Computed values

compound; space group; functional; result
orthorhombic Fe3Pt2PdNi2; Pmmm, #47; DFT (PBEsol); "unit-cell volume 100.8 Å³; number of atoms in the cell 8; volume per atom 12.60 Å³"
tetragonal Ba2Pt2Pd2P3; I-4m2, #119; PET-MAD-S 1.6 (machine-learned potential); "unit cell volume 366.2 Å³; number of formula units Z 2"
MgTi5N6; C2/m; DFT (r2SCAN); "volume of the unit cell 227.8 Å³; number of atoms in the cell 24"
In2AlN3; Imm2; DFT (PBE); "cell volume 170.8 Å³; number of formula units Z 2"
Pd2CuGe; Cmcm; DFT (r2SCAN); "volume of the unit cell 225.1 Å³; number of atoms in the cell 16; volume per atom 14.07 Å³"
hexagonal Ti3Ru2Mg3; P-62m, #189; DFT (r2SCAN); "cell volume (8 atoms) 138.3 Å³; volume per atom 17.28 Å³"
BiSbTe3; P21/m; SevenNet-l3i5+D3(BJ) (machine-learned potential); "cell volume 324.9 Å³; number of formula units Z 2; volume per atom 32.49 Å³"
CaNi4P2; R-3m; DFT (r2SCAN); "unit cell volume (hexagonal axes) 285.6 Å³; number of formula units Z 3; volume per atom 13.60 Å³"
cubic ZrIrAgIn; F-43m, #216; DFT (r2SCAN); "unit-cell volume 290.6 Å³; number of formula units Z 4"
SrCu4Sn2; I4/mcm; DFT (r2SCAN); cell volume (28 atoms) 518.0 Å³
tetragonal ScTi2PdN; I4/mcm, #140; MS0; "cell volume V (20 atoms) 291.7 Å³; volume per atom 14.58 Å³"
tetragonal Li2CeNpF8; I-4, #82; r2SCAN+U; "unit cell volume 322.1 Å³; number of atoms in the cell 24"